| compound | space group | system | functional | remark | result |
|---|---|---|---|---|---|
| cubic InAs | No. 216 | temperature: 600 | Boltzmann equation in r²SCAN+rVV10 | - | r2SCAN BTE lattice thermal conductivity at 600 K, averaged over x, y and z 10.71 W/(m K); minimum principal component of κ_ph(600 K) from the BTE at the r²SCAN level 10.71 W/(m K); κ_L,max/κ_L,min at 600 K (r2SCAN, BTE) 1.00; average phonon linewidth-to-frequency ratio at 600 K from the Boltzmann transport equation with r2SCAN 2.32 % |
| cubic BaTaF7 | No. 205 | F interstitial (F_i) | r²SCAN with HSE06 band edges | - | unpaired-electron count n_unp at a net charge of +1 0.00; unpaired-electron count n_unp at a net charge of 0 1; unpaired-electron count n_unp at a net charge of -1 0.00 |
| C32H28N4NiO8 | P-1 | - | r²SCAN+rVV10 | - | K/G 2.17; longitudinal sound velocity 4.28 km s⁻¹; shear sound velocity 2.29 km s⁻¹; Debye sound velocity v_D 2.55 km s⁻¹; Θ_D 356 K; κ_ph,min 1.1 W/(m K) |
| triclinic Zr4AsP3Te2Se2 | No. 1 | - | MACE-MPA-0 (machine-learned potential) | - | Voigt–Reuss–Hill shear modulus 46.32 GPa; Hill Young's modulus E_H 116.0 GPa; highest Γ-point phonon frequency of the simulation cell 301.9 1/cm; alloy formation enthalpy from the Imm2 parent compounds Zr2As2TeSe and Zr2P2TeSe 3.380 meV/atom; VRH Poisson's ratio 0.252; aggregate compressional wave velocity V_P 4.747 km s⁻¹ |
| monoclinic Ru4RhPt | No. 12 | - | r²SCAN | - | (ρλ)_max (worst transport axis) 7.22 ×10⁻¹⁶ Ω m² |
| rhombohedral Cs3MoO3H3 | No. 146 | - | HSE06+BSE | - | lowest direct exciton binding energy 1.807 eV; energy of the lowest optically active exciton 2.776 eV |
| amorphous Al0.6Ge0.4O1.7 on GaN | - | - | r²SCAN with hybrid band edges | a learned potential made the glass | valence band lineup (GaN measured from Al0.6Ge0.4O1.7) 1.869 eV |
| orthorhombic ordered MgZn0.5Cd0.5PtO4 | No. 44 | +0.5% uniaxial deformation along [010] | r²SCAN | - | total energy per atom referenced to zero strain 0.204 meV/atom; applied uniaxial stress (σ > 0 for tension) 1.129 GPa |